{"compound": "NH4CH2NS2", "space_group": "Cc", "method": "r2SCAN+rVV10 shifted to the HSE06 gap", "threshold energy for direct absorption of 1 per micrometer [eV]": 3.93, "calculated onset–gap separation (E_onset − E_gap) [eV]": 0.20, "threshold energy for direct absorption of 10 per micrometer [eV]": 4.19, "direct optical absorption coefficient α at λ = 589 nm [per μm]": 0.00, "ideal solar cell efficiency for a 0.5 μm thick absorber with direct absorption only [%]": 0.1}
{"compound": "Rb₂VCl₃F", "space_group": "Immm, #71", "method": "r2SCAN+U+rVV10 shifted to the HSE06 gap", "threshold energy for direct absorption of 1 per micrometer [eV]": 5.53, "calculated onset–gap separation (E_onset − E_gap) [eV]": 1.54, "threshold energy for direct absorption of 10 per micrometer [eV]": 5.85, "direct optical absorption coefficient α at λ = 589 nm [per μm]": 0.00, "ideal solar cell efficiency for a 0.5 μm thick absorber with direct absorption only [%]": 0.0}
{"compound": "LaBi₄Fe₅O₁₅", "space_group": "P1, #1", "method": "r2SCAN+U shifted to the HSE06 gap", "threshold energy for direct absorption of 1 per micrometer [eV]": 3.47, "calculated onset–gap separation (E_onset − E_gap) [eV]": 0.16, "threshold energy for direct absorption of 10 per micrometer [eV]": 3.65, "direct optical absorption coefficient α at λ = 589 nm [per μm]": 0.00, "ideal solar cell efficiency for a 0.5 μm thick absorber with direct absorption only [%]": 1.4}
{"compound": "Rb₄Ca₃H₁₀", "space_group": "I4/mmm, #139", "method": "r2SCAN shifted to the HSE06 gap", "threshold energy for direct absorption of 1 per micrometer [eV]": 4.31, "calculated onset–gap separation (E_onset − E_gap) [eV]": 0.01, "threshold energy for direct absorption of 10 per micrometer [eV]": 4.70, "direct optical absorption coefficient α at λ = 589 nm [per μm]": 0.00, "ideal solar cell efficiency for a 0.5 μm thick absorber with direct absorption only [%]": 0.0}
{"compound": "K₃Mg₂SbO₆", "space_group": "C2/m, #12", "method": "r2SCAN shifted to the HSE06 gap", "threshold energy for direct absorption of 1 per micrometer [eV]": 5.25, "calculated onset–gap separation (E_onset − E_gap) [eV]": 0.23, "threshold energy for direct absorption of 10 per micrometer [eV]": 5.72, "direct optical absorption coefficient α at λ = 589 nm [per μm]": 0.00, "ideal solar cell efficiency for a 0.5 μm thick absorber with direct absorption only [%]": 0.0}
{"compound": "Sr(AsF₆)(BF₄)", "space_group": "Pnma, #62", "method": "r2SCAN shifted to the HSE06 gap", "threshold energy for direct absorption of 1 per micrometer [eV]": 8.69, "calculated onset–gap separation (E_onset − E_gap) [eV]": 0.67, "threshold energy for direct absorption of 10 per micrometer [eV]": 9.20, "direct optical absorption coefficient α at λ = 589 nm [per μm]": 0.00, "ideal solar cell efficiency for a 0.5 μm thick absorber with direct absorption only [%]": 0.0}
{"compound": "NaCaTaS₄", "space_group": "P2₁/m, #11", "method": "r2SCAN+rVV10 shifted to the HSE06 gap", "threshold energy for direct absorption of 1 per micrometer [eV]": 3.59, "calculated onset–gap separation (E_onset − E_gap) [eV]": 0.46, "threshold energy for direct absorption of 10 per micrometer [eV]": 3.74, "direct optical absorption coefficient α at λ = 589 nm [per μm]": 0.00, "ideal solar cell efficiency for a 0.5 μm thick absorber with direct absorption only [%]": 1.2}
{"compound": "NpO(SO₄)", "space_group": "C2/c, #15", "method": "r2SCAN shifted to the HSE06 gap", "threshold energy for direct absorption of 1 per micrometer [eV]": 3.33, "calculated onset–gap separation (E_onset − E_gap) [eV]": 0.44, "threshold energy for direct absorption of 10 per micrometer [eV]": 3.57, "direct optical absorption coefficient α at λ = 589 nm [per μm]": 0.00, "ideal solar cell efficiency for a 0.5 μm thick absorber with direct absorption only [%]": 3.0}
{"compound": "KLiBeCl₄", "space_group": "P2₁/m, #11", "method": "r2SCAN shifted to the HSE06 gap", "threshold energy for direct absorption of 1 per micrometer [eV]": 7.27, "calculated onset–gap separation (E_onset − E_gap) [eV]": 0.62, "threshold energy for direct absorption of 10 per micrometer [eV]": 7.95, "direct optical absorption coefficient α at λ = 589 nm [per μm]": 0.00, "ideal solar cell efficiency for a 0.5 μm thick absorber with direct absorption only [%]": 0.0}
{"compound": "Cs₂CePd₃F₁₂", "space_group": "R3̄m, #166", "method": "r2SCAN shifted to the HSE06 gap", "threshold energy for direct absorption of 1 per micrometer [eV]": 3.19, "calculated onset–gap separation (E_onset − E_gap) [eV]": 0.08, "threshold energy for direct absorption of 10 per micrometer [eV]": 3.35, "direct optical absorption coefficient α at λ = 589 nm [per μm]": 0.00, "ideal solar cell efficiency for a 0.5 μm thick absorber with direct absorption only [%]": 2.7}
{"compound": "orthorhombic BaF2", "space_group": "Pnma", "method": "r2SCAN shifted to the HSE06 gap", "threshold energy for direct absorption of 1 per micrometer [eV]": 9.36, "calculated onset–gap separation (E_onset − E_gap) [eV]": 0.25, "threshold energy for direct absorption of 10 per micrometer [eV]": 9.99, "direct optical absorption coefficient α at λ = 589 nm [per μm]": 0.00, "ideal solar cell efficiency for a 0.5 μm thick absorber with direct absorption only [%]": 0.0}
{"compound": "NaTlAgCl3", "space_group": "P21/m", "method": "r2SCAN+rVV10 shifted to the HSE06 gap", "threshold energy for direct absorption of 1 per micrometer [eV]": 3.65, "calculated onset–gap separation (E_onset − E_gap) [eV]": 0.22, "threshold energy for direct absorption of 10 per micrometer [eV]": 4.93, "direct optical absorption coefficient α at λ = 589 nm [per μm]": 0.00, "ideal solar cell efficiency for a 0.5 μm thick absorber with direct absorption only [%]": 0.7}
{"compound": "Y₃O₂F₅", "space_group": "Pnma, #62", "method": "r2SCAN shifted to the HSE06 gap", "threshold energy for direct absorption of 1 per micrometer [eV]": 7.75, "calculated onset–gap separation (E_onset − E_gap) [eV]": 0.21, "threshold energy for direct absorption of 10 per micrometer [eV]": 8.02, "direct optical absorption coefficient α at λ = 589 nm [per μm]": 0.00, "ideal solar cell efficiency for a 0.5 μm thick absorber with direct absorption only [%]": 0.0}
{"compound": "C3H2O4", "space_group": "P41212", "method": "r2SCAN+rVV10 shifted to the HSE06 gap", "threshold energy for direct absorption of 1 per micrometer [eV]": 5.44, "calculated onset–gap separation (E_onset − E_gap) [eV]": 0.01, "threshold energy for direct absorption of 10 per micrometer [eV]": 6.14, "direct optical absorption coefficient α at λ = 589 nm [per μm]": 0.00, "ideal solar cell efficiency for a 0.5 μm thick absorber with direct absorption only [%]": 0.0}
{"compound": "C₈H₂₁Cl₂NOPdS₂", "space_group": "P1̄, #2", "method": "r2SCAN+rVV10 shifted to the HSE06 gap", "threshold energy for direct absorption of 1 per micrometer [eV]": 3.98, "calculated onset–gap separation (E_onset − E_gap) [eV]": 0.01, "threshold energy for direct absorption of 10 per micrometer [eV]": 4.01, "direct optical absorption coefficient α at λ = 589 nm [per μm]": 0.00, "ideal solar cell efficiency for a 0.5 μm thick absorber with direct absorption only [%]": 0.0}
{"compound": "K3LuSb2O6", "space_group": "P-3m1", "method": "r2SCAN shifted to the HSE06 gap", "threshold energy for direct absorption of 1 per micrometer [eV]": 4.23, "calculated onset–gap separation (E_onset − E_gap) [eV]": 0.52, "threshold energy for direct absorption of 10 per micrometer [eV]": 4.40, "direct optical absorption coefficient α at λ = 589 nm [per μm]": 0.00, "ideal solar cell efficiency for a 0.5 μm thick absorber with direct absorption only [%]": 0.0}
{"compound": "AgMnIrCl₆", "space_group": "P3̄1c, #163", "method": "r2SCAN+U shifted to the HSE06 gap", "threshold energy for direct absorption of 1 per micrometer [eV]": 3.41, "calculated onset–gap separation (E_onset − E_gap) [eV]": 0.13, "threshold energy for direct absorption of 10 per micrometer [eV]": 3.48, "direct optical absorption coefficient α at λ = 589 nm [per μm]": 0.00, "ideal solar cell efficiency for a 0.5 μm thick absorber with direct absorption only [%]": 1.8}
{"compound": "C₁₈H₁₆N₁₄O₂Zn", "space_group": "P1̄, #2", "method": "r2SCAN+rVV10 shifted to the HSE06 gap", "threshold energy for direct absorption of 1 per micrometer [eV]": 4.04, "calculated onset–gap separation (E_onset − E_gap) [eV]": 0.04, "threshold energy for direct absorption of 10 per micrometer [eV]": 4.14, "direct optical absorption coefficient α at λ = 589 nm [per μm]": 0.00, "ideal solar cell efficiency for a 0.5 μm thick absorber with direct absorption only [%]": 0.0}
{"compound": "RbCrP₂Se₂S₅", "space_group": "C2, #5", "method": "r2SCAN+rVV10 shifted to the HSE06 gap", "threshold energy for direct absorption of 1 per micrometer [eV]": 2.84, "calculated onset–gap separation (E_onset − E_gap) [eV]": 0.06, "threshold energy for direct absorption of 10 per micrometer [eV]": 3.27, "direct optical absorption coefficient α at λ = 589 nm [per μm]": 0.00, "ideal solar cell efficiency for a 0.5 μm thick absorber with direct absorption only [%]": 6.4}
{"compound": "NaTl(SO₄)₂", "space_group": "C2/m, #12", "method": "r2SCAN shifted to the HSE06 gap", "threshold energy for direct absorption of 1 per micrometer [eV]": 4.13, "calculated onset–gap separation (E_onset − E_gap) [eV]": 0.41, "threshold energy for direct absorption of 10 per micrometer [eV]": 4.43, "direct optical absorption coefficient α at λ = 589 nm [per μm]": 0.00, "ideal solar cell efficiency for a 0.5 μm thick absorber with direct absorption only [%]": 0.0}
{"compound": "LiMgScBr₆", "space_group": "P3̄1c, #163", "method": "r2SCAN+rVV10 shifted to the HSE06 gap", "threshold energy for direct absorption of 1 per micrometer [eV]": 4.38, "calculated onset–gap separation (E_onset − E_gap) [eV]": 0.10, "threshold energy for direct absorption of 10 per micrometer [eV]": 4.52, "direct optical absorption coefficient α at λ = 589 nm [per μm]": 0.00, "ideal solar cell efficiency for a 0.5 μm thick absorber with direct absorption only [%]": 0.0}
{"compound": "NaCrV₂O₇", "space_group": "C2, #5", "method": "r2SCAN+U shifted to the HSE06 gap", "threshold energy for direct absorption of 1 per micrometer [eV]": 3.66, "calculated onset–gap separation (E_onset − E_gap) [eV]": 0.13, "threshold energy for direct absorption of 10 per micrometer [eV]": 3.91, "direct optical absorption coefficient α at λ = 589 nm [per μm]": 0.00, "ideal solar cell efficiency for a 0.5 μm thick absorber with direct absorption only [%]": 0.8}
{"compound": "C3H2N6O2", "space_group": "P212121", "method": "r2SCAN+rVV10 shifted to the HSE06 gap", "threshold energy for direct absorption of 1 per micrometer [eV]": 5.09, "calculated onset–gap separation (E_onset − E_gap) [eV]": 0.02, "threshold energy for direct absorption of 10 per micrometer [eV]": 5.38, "direct optical absorption coefficient α at λ = 589 nm [per μm]": 0.00, "ideal solar cell efficiency for a 0.5 μm thick absorber with direct absorption only [%]": 0.0}
{"compound": "C₈H₁₁BO₄", "space_group": "P1̄, #2", "method": "r2SCAN+rVV10 shifted to the HSE06 gap", "threshold energy for direct absorption of 1 per micrometer [eV]": 4.52, "calculated onset–gap separation (E_onset − E_gap) [eV]": 0.00, "threshold energy for direct absorption of 10 per micrometer [eV]": 4.55, "direct optical absorption coefficient α at λ = 589 nm [per μm]": 0.00, "ideal solar cell efficiency for a 0.5 μm thick absorber with direct absorption only [%]": 0.0}